## YTaSi2 (space group Pmc21)
MACE-MPA-0 (machine-learned potential) results
unit cell volume (8 atoms): 143.7 Å³
volume per atom: 17.96 Å³

## TiC (space group P63mc)
r2SCAN meta-GGA results
volume of the conventional unit cell: 95.25 Å³
number of atoms in the cell: 8